Computed values

r2SCAN+U gives orthorhombic yttrium tungsten oxide Y3WO7 [C2221] (remark: without LO-TO splitting) a top optical phonon of 836 cm-1.
HSE06 predicts that rhombohedral nickel tin fluoride NiSnF6 [R-3] (-3% strain along the [0001] axis, no transverse cell relaxation) (remark: without LO-TO splitting) has a top optical phonon of 640 cm-1.
r²SCAN predicts that tetragonal Ga2S2Te [I41md] (ε_[100] = +1.5%, uniaxial) (remark: without LO-TO splitting) has a top optical phonon of 382 cm-1.
r2SCAN+D3(BJ) gives NbSnS2Se2 [P-6m2] (remark: without LO-TO splitting) a top optical phonon of 370 cm-1.
BEEF-vdW gives In3AlAs2Sb2 [Cmm2] (+1% uniaxial strain along [010]) (remark: doubtful: differences from other cells or methods may come from unequal k-meshes, smearings or other settings; without LO-TO splitting) a top optical phonon of 288 cm-1.
SOGGA predicts that CdPb3Sn2S6 [Pm] (remark: without LO-TO splitting) has a top optical phonon of 247 cm-1.
r²SCAN gives cubic aluminum tantalum nitride AlTa7N8 [Fm-3m] (remark: has imaginary modes; without LO-TO splitting) a top optical phonon of 612 cm-1.
PET-OMAD-S (machine-learned potential) gives tetragonal magnesium mercury lead phosphide MgHgPb2P4 [I-4] (remark: without LO-TO splitting) a top optical phonon of 349 cm-1.